Simulation summary

| crystal | space group | method | remark | result |
|---|---|---|---|---|
| Zr6NiZn | Pm-3, cubic | DFT (PBE) | - | cell volume (8 atoms) 161.9 Å³; volume per atom 20.24 Å³ |
| WMo | Cmmm, orthorhombic | r2SCAN meta-GGA | - | cell volume 62.84 Å³; number of formula units Z 2 |
| InAl4As2Sb3 | Cm | DFT (PBEsol) | - | cell volume 546.8 Å³; number of formula units Z 2; volume per atom 27.34 Å³ |
| Mg4LaCd | P4/mmm, tetragonal | AM05 | - | cell volume (Z = 1) 145.2 Å³ |
| V3MoP4 | P6_3/mmc, hexagonal | r2SCAN meta-GGA | - | cell volume 225.8 Å³; number of formula units Z 2; volume per atom 14.11 Å³ |
| CuAl6Si2 | P-62m, hexagonal | r2SCAN meta-GGA | - | cell volume 139.7 Å³; number of atoms in the cell 9 |
| Ti3MoCu3 | R3m | DFT (PBEsol) | - | cell volume (hexagonal axes, Z = 3) 299.5 Å³; volume per atom 14.26 Å³ |
| Sr2CAs2ClBr | Cm, monoclinic | HSE06 hybrid DFT | - | cell volume (Z = 2) 418.6 Å³ |
| ordered Sc2AgZn0.25Cd0.75 | Fmm2, orthorhombic | r2SCAN meta-GGA | - | cell volume 1313 Å³; number of atoms in the cell 64; volume per atom 20.52 Å³ |
| Cd2Pb2Se3Te | P3m1, trigonal | PET-MAD-S 1.6 (machine-learned potential) | - | cell volume 283.7 Å³; number of formula units Z 1 |
| Nb2TaVGe4Sb4 | I4mm | PET-OMat-S (machine-learned potential) | - | cell volume (24 atoms) 457.3 Å³ |
| ZrSn2Te6 | P-31m, trigonal | r²SCAN+rVV10 | doubtful: it relaxed to a cell whose proportions differ from the given one's by over 8% | cell volume 290.3 Å³; number of formula units Z 1 |
| LiHfRhGe | F-43m, cubic | DFT (PBEsol) | - | cell volume (16 atoms) 234.4 Å³; volume per atom 14.65 Å³ |
| Ba2BeO3 | P-1, triclinic | r2SCAN meta-GGA | - | cell volume 186.6 Å³; number of atoms in the cell 12; volume per atom 15.55 Å³ |
| SmIr3B2 | P6/mmm, hexagonal | r2SCAN meta-GGA | - | cell volume 81.30 Å³; number of atoms in the cell 6 |
| HfCoNiSi2 | I-4m2, tetragonal | SevenNet-0 (machine-learned potential) | - | cell volume 135.2 Å³; number of atoms in the cell 10; volume per atom 13.52 Å³ |